{"compound": "K3MnO3Se", "space_group": "R3c", "method": "r2SCAN shifted to the HSE06 gap", "refractive index at long wavelengths": 1.85, "electronic permittivity": 3.41, "refractive index at 589 nm": 1.92, "birefringence at long wavelengths": 0.063, "birefringence at 589 nm": 0.087, "Abbe number": 12}